## MoTi<sub>3</sub>C<sub>4</sub> in No. 166
r²SCAN-L results
conventional cell volume (hexagonal axes, 24 atoms): 244.9 Å³
volume per atom: 10.20 Å³

## Fe<sub>2</sub>Mn in No. 12
MACE-MPA-0 (machine-learned potential) results
conventional cell volume (6 atoms): 63.95 Å³

## TaHfSc<sub>2</sub>NaN<sub>5</sub> in No. 8
DFT (r2SCAN) results
conventional cell volume (20 atoms): 226.6 Å³

## Fe2CuGe in F-43m
DFT (r2SCAN) results
conventional cell volume: 196.5 Å³
number of formula units Z: 4

## Sn<sub>4</sub>AuCo in No. 123
vdW-DF3-opt1 results
conventional cell volume: 132.8 Å³
number of atoms in the cell: 6
volume per atom: 22.14 Å³

## Li<sub>2</sub>Ra<sub>2</sub>S<sub>3</sub>O<sub>12</sub> in No. 198
hybrid DFT (HSE06) results
conventional cell volume (76 atoms): 1037 Å³

## Fe<sub>2</sub>Mn<sub>3</sub>Si<sub>3</sub> in No. 193
DFT-PBE results
conventional cell volume (Z = 2): 184.8 Å³

## cubic CaTiO3 in Pm-3m
DFT (r2SCAN) results
conventional cell volume: 57.15 Å³
number of atoms in the cell: 5
volume per atom: 11.43 Å³

## BaAu2Sn in R-3m
WC results
conventional cell volume (hexagonal axes, Z = 3): 326.7 Å³
volume per atom: 27.23 Å³

## Sc<sub>2</sub>GeTe<sub>4</sub> in No. 166
r²SCAN+rVV10 results
conventional cell volume (hexagonal axes): 611.1 Å³
number of formula units Z: 3

## rocksalt lanthanum monosulphide
DFT-PBEsol results
conventional cell volume (Z = 4): 195.7 Å³

## SnGe<sub>3</sub>Te<sub>4</sub> in No. 156
BEEF-vdW results
conventional cell volume: 284.5 Å³
number of formula units Z: 1